Simulation summary

* orthorhombic Sc₂CoP [Amm2, orthorhombic]: DFT-r2SCAN shear elastic modulus 68.7 GPa, Young's modulus E 170 GPa, transverse contraction ratio 0.23, D_calc 4.46 g/cm^3, incompressibility K 106 GPa, universal anisotropy factor AU 0.39